[r²SCAN with HSE06 band edges] CaMgGe [Pnma], Li on Mg's site, in the growth that favours it most (remark: Its formation energy is below zero at every Fermi level, so either the crystal takes up this defect in bulk, or a competing phase that would limit it isn't listed): energy of formation for net charge 0 with the electron chemical potential at the VBM = -0.17 eV, energy of formation for net charge -1 with the electron chemical potential at the VBM = -0.17 eV
[r²SCAN+rVV10 with HSE06 band edges] In3AsSe6 [P-1, No. 2], interstitial H, in the growth environment that most promotes this defect: energy of formation for net charge +1 with the electron chemical potential at the VBM = 0.34 eV, energy of formation for net charge -1 with the electron chemical potential at the VBM = 2.64 eV
[r²SCAN with HSE06 band edges] Li2Mg2(SO4)3 [Pbcn, No. 60], interstitial H, in the growth environment that most promotes this defect: energy of formation for net charge +1 with the electron chemical potential at the VBM = -1.96 eV, energy of formation for net charge 0 with the electron chemical potential at the VBM = 3.12 eV, energy of formation for net charge -1 with the electron chemical potential at the VBM = 6.43 eV
[r²SCAN+rVV10 with HSE06 band edges] calcium arsenide CaAs [P-62m, No. 189], Ge substitutional on As, 4h site at (1/3, 2/3, 0.22), under growth conditions most favorable to the defect (remark: further charges may be stable): energy of formation for net charge +2 with the electron chemical potential at the VBM = 1.72 eV, energy of formation for net charge +1 with the electron chemical potential at the VBM = 1.23 eV, energy of formation for net charge 0 with the electron chemical potential at the VBM = 1.29 eV, energy of formation for net charge -1 with the electron chemical potential at the VBM = 1.68 eV
[r²SCAN with HSE06 band edges] ordered CaMgGe0.5Si0.5 [P4mm, No. 99], La substitutional on Ca, Wyckoff position 1a at (0, 0, 0), chemical potentials most favourable to the defect: energy of formation for net charge +1 with the electron chemical potential at the VBM = -0.07 eV, energy of formation for net charge 0 with the electron chemical potential at the VBM = 0.41 eV
[r²SCAN with HSE06 band edges] scandium indium oxide Sc4In2O9 [P-3c1, No. 165], vacant Sc site, Wyckoff 4d, x = 1/3, y = 2/3, z = 0.31, chemical potentials most favourable to this defect: energy of formation for net charge +3 with the electron chemical potential at the VBM = 2.60 eV, energy of formation for net charge +2 with the electron chemical potential at the VBM = 3.15 eV, energy of formation for net charge +1 with the electron chemical potential at the VBM = 4.38 eV, energy of formation for net charge 0 with the electron chemical potential at the VBM = 5.92 eV, energy of formation for net charge -1 with the electron chemical potential at the VBM = 7.34 eV, energy of formation for net charge -2 with the electron chemical potential at the VBM = 8.57 eV
[r²SCAN with HSE06 band edges] zinc-blende GeSi [F-43m], Sb on Ge's site, in the growth that favours it most (remark: further charges may be stable): energy of formation for net charge +1 with the electron chemical potential at the VBM = 0.35 eV, energy of formation for net charge 0 with the electron chemical potential at the VBM = 1.43 eV
[r²SCAN with HSE06 band edges] lithium calcium germanate (Li2CaGeO4) [I-42m, No. 121], N substitutional on O, in the growth environment that most promotes this defect: energy of formation for net charge +1 with the electron chemical potential at the VBM = 1.40 eV, energy of formation for net charge 0 with the electron chemical potential at the VBM = 2.85 eV, energy of formation for net charge -1 with the electron chemical potential at the VBM = 5.68 eV
[r²SCAN+rVV10 with HSE06 band edges] cesium thulium sulfide CsTmS2 [R-3m, No. 166], Mg substitutional on Tm, in the growth environment that most promotes this defect: energy of formation for net charge +1 with the electron chemical potential at the VBM = 1.12 eV, energy of formation for net charge 0 with the electron chemical potential at the VBM = 1.43 eV, energy of formation for net charge -1 with the electron chemical potential at the VBM = 2.02 eV
[r²SCAN with HSE06 band edges] ordered ZnSe0.5S0.5 [R3m, No. 160], Se interstitial, in the growth environment that most promotes this defect: energy of formation for net charge +2 with the electron chemical potential at the VBM = 2.38 eV, energy of formation for net charge -1 with the electron chemical potential at the VBM = 5.48 eV
[r²SCAN with HSE06 band edges] antifluorite magnesium germanide, vacant Mg site, in the growth environment that most promotes this defect: energy of formation for net charge 0 with the electron chemical potential at the VBM = 1.69 eV, energy of formation for net charge -1 with the electron chemical potential at the VBM = 1.71 eV, energy of formation for net charge -2 with the electron chemical potential at the VBM = 1.80 eV
[r²SCAN with HSE06 band edges] half-Heusler HfCoSb, Se substitutional on Sb, in the growth environment that most promotes this defect (remark: further charges may be stable): energy of formation for net charge +1 with the electron chemical potential at the VBM = 0.35 eV, energy of formation for net charge 0 with the electron chemical potential at the VBM = 1.79 eV
[r²SCAN+rVV10 with HSE06 band edges] ZB indium(III) phosphide, Te substitutional on P, in the growth environment that most promotes this defect (remark: further charges may be stable): energy of formation for net charge +1 with the electron chemical potential at the VBM = -0.57 eV, energy of formation for net charge 0 with the electron chemical potential at the VBM = 0.84 eV
[r²SCAN with HSE06 band edges] calcium zinc oxide CaZn3O4 [Cm, No. 8], N substitutional on O, Wyckoff position 2a at (0.31, 0, 0.29), chemical potentials most favourable to the defect (remark: further charges may be stable): energy of formation for net charge +3 with the electron chemical potential at the VBM = -0.58 eV, energy of formation for net charge +2 with the electron chemical potential at the VBM = 0.41 eV, energy of formation for net charge 0 with the electron chemical potential at the VBM = 2.21 eV, energy of formation for net charge -1 with the electron chemical potential at the VBM = 3.98 eV
[r²SCAN with HSE06 band edges] CdSbS2Cl [Pnma], Sb vacancy, in the growth that favours it most (remark: further charges may be stable): energy of formation for net charge +3 with the electron chemical potential at the VBM = -0.15 eV, energy of formation for net charge +2 with the electron chemical potential at the VBM = 0.22 eV, energy of formation for net charge +1 with the electron chemical potential at the VBM = 0.54 eV, energy of formation for net charge 0 with the electron chemical potential at the VBM = 2.21 eV, energy of formation for net charge -1 with the electron chemical potential at the VBM = 2.69 eV, energy of formation for net charge -3 with the electron chemical potential at the VBM = 4.85 eV
[r²SCAN with HSE06 band edges] AgBi2InS5 [Cmc21], N on S's site, site 4a at 0 0.15 0.92, in the growth that favours it most (remark: further charges may be stable): energy of formation for net charge +1 with the electron chemical potential at the VBM = 2.60 eV, energy of formation for net charge -1 with the electron chemical potential at the VBM = 3.44 eV
[r²SCAN+rVV10 with HSE06 band edges] BaP3 [C2/m], Ge on P's site, site 4i at 0.41 0 0.02, in the growth that favours it most: energy of formation for net charge +1 with the electron chemical potential at the VBM = 0.74 eV, energy of formation for net charge 0 with the electron chemical potential at the VBM = 0.91 eV, energy of formation for net charge -1 with the electron chemical potential at the VBM = 1.39 eV
[r²SCAN with HSE06 band edges] ordered Mg0.25Zn0.75O [Cm, No. 8], vacant O site, Wyckoff position 2a at (0.31, 0, 0.3), chemical potentials most favourable to the defect (remark: further charges may be stable): energy of formation for net charge +2 with the electron chemical potential at the VBM = -2.64 eV, energy of formation for net charge +1 with the electron chemical potential at the VBM = -0.71 eV, energy of formation for net charge 0 with the electron chemical potential at the VBM = 0.80 eV
[r²SCAN with HSE06 band edges] cesium magnesium hydride Cs4Mg3H10 [Cmce, No. 64], Cs interstitial, in equilibrium with the host's decomposition products (remark: further charges may be stable): energy of formation for net charge +1 with the electron chemical potential at the VBM = -0.99 eV
[r²SCAN with HSE06 band edges] Ge2ON2 [Cmc2_1, No. 36], vacant Ge site, in equilibrium with the host's decomposition products (remark: further charges may be stable): energy of formation for net charge +2 with the electron chemical potential at the VBM = 4.10 eV, energy of formation for net charge +1 with the electron chemical potential at the VBM = 5.28 eV, energy of formation for net charge 0 with the electron chemical potential at the VBM = 6.80 eV, energy of formation for net charge -1 with the electron chemical potential at the VBM = 10.18 eV, energy of formation for net charge -2 with the electron chemical potential at the VBM = 13.44 eV, energy of formation for net charge -3 with the electron chemical potential at the VBM = 17.61 eV
[r²SCAN with HSE06 band edges] rhombohedral Ca3SiO5 [R3m], Ca vacancy, site 9b at 0.17 0.83 0.78, in the growth that favours it most (remark: The perfect crystal gains by a distortion that a defect or a carrier set off in another calculation, so it is probably unstable at 0 K, and these numbers are for the undistorted form): energy of formation for net charge +2 with the electron chemical potential at the VBM = 3.08 eV, energy of formation for net charge +1 with the electron chemical potential at the VBM = 2.66 eV, energy of formation for net charge -1 with the electron chemical potential at the VBM = 3.43 eV, energy of formation for net charge -2 with the electron chemical potential at the VBM = 4.89 eV
[r²SCAN with HSE06 band edges] strontium magnesium titanium nitride SrMg3TiN4 [I4_1/a, No. 88], O substitutional on N, 16f position, fractional coordinates 0.08, 0.08, 0.94, synthesis conditions most favouring the defect (remark: further charges may be stable): energy of formation for net charge +1 with the electron chemical potential at the VBM = -1.74 eV, energy of formation for net charge -1 with the electron chemical potential at the VBM = 4.86 eV
[r²SCAN with HSE06 band edges] Hf2ON2 [P1, No. 1], Hf interstitial, in the growth environment that most promotes this defect (remark: further charges may be stable): energy of formation for net charge -2 with the electron chemical potential at the VBM = 13.60 eV
[r²SCAN with HSE06 band edges] wurtzite zinc(II) oxide [P6_3mc, No. 186], As substitutional on Zn, in the growth environment that most promotes this defect (remark: further charges may be stable): energy of formation for net charge +3 with the electron chemical potential at the VBM = -3.39 eV, energy of formation for net charge +1 with the electron chemical potential at the VBM = -0.18 eV
[r²SCAN with HSE06 band edges] β-magnesium molybdate, Fe substitutional on Mg, most favourable growth environment for this defect, position 4i, (x, y, z) = (0.2, 0, 0.36): energy of formation for net charge +2 with the electron chemical potential at the VBM = -2.89 eV, energy of formation for net charge +1 with the electron chemical potential at the VBM = -2.55 eV, energy of formation for net charge -1 with the electron chemical potential at the VBM = 5.17 eV
[r²SCAN+rVV10 with HSE06 band edges] strontium bismuth oxide SrBi2O4 [C2/m, No. 12], Cl substitutional on O, most favourable growth environment for this defect, position 4i, (x, y, z) = (0.21, 0, 0.85) (remark: further charges may be stable): energy of formation for net charge +1 with the electron chemical potential at the VBM = -0.57 eV, energy of formation for net charge 0 with the electron chemical potential at the VBM = 2.56 eV, energy of formation for net charge -1 with the electron chemical potential at the VBM = 5.57 eV
[r²SCAN with HSE06 band edges] ordered CuIn0.5Al0.5Se2 [I-4, No. 82], In antisite on the Cu site, 2c site at fractional coordinates (0, 0.5, 0.25), growth optimized for forming this defect: energy of formation for net charge +2 with the electron chemical potential at the VBM = -0.56 eV, energy of formation for net charge 0 with the electron chemical potential at the VBM = 1.86 eV
[r²SCAN with HSE06 band edges] cobalt arsenic sulfide (CoAsS) [Pmn2_1, No. 31], Se substitutional on S, in the growth environment that most promotes this defect: energy of formation for net charge 0 with the electron chemical potential at the VBM = 0.05 eV
[r²SCAN+rVV10 with HSE06 band edges] ordered Cd0.875Zn0.125Te [F-43m, No. 216], interstitial H, in the growth environment that most promotes this defect: energy of formation for net charge +1 with the electron chemical potential at the VBM = 1.04 eV, energy of formation for net charge -1 with the electron chemical potential at the VBM = 3.07 eV
[r²SCAN with HSE06 band edges] orthorhombic aluminum molybdate, F substitutional on O, 8d (0.24, 0.18, 0.49), at the defect's most favourable chemical potentials (remark: further charges may be stable): energy of formation for net charge +1 with the electron chemical potential at the VBM = -1.85 eV, energy of formation for net charge 0 with the electron chemical potential at the VBM = 1.82 eV
[r²SCAN+rVV10 with HSE06 band edges] barium titanium antimonide Ba4TiSb4 [P4_2/nmc, No. 137], Sn substitutional on Sb, in the growth environment that most promotes this defect: energy of formation for net charge +3 with the electron chemical potential at the VBM = 1.47 eV, energy of formation for net charge +2 with the electron chemical potential at the VBM = 1.44 eV, energy of formation for net charge +1 with the electron chemical potential at the VBM = 1.20 eV, energy of formation for net charge 0 with the electron chemical potential at the VBM = 1.38 eV, energy of formation for net charge -1 with the electron chemical potential at the VBM = 2.03 eV
[r²SCAN+rVV10 with HSE06 band edges] Ca5Sn2As6 [Pbam], Co on Sn's site, in the growth that favours it most: energy of formation for net charge +2 with the electron chemical potential at the VBM = 1.28 eV, energy of formation for net charge +1 with the electron chemical potential at the VBM = 1.02 eV, energy of formation for net charge 0 with the electron chemical potential at the VBM = 0.87 eV, energy of formation for net charge -1 with the electron chemical potential at the VBM = 1.07 eV, energy of formation for net charge -2 with the electron chemical potential at the VBM = 1.51 eV, energy of formation for net charge -3 with the electron chemical potential at the VBM = 2.74 eV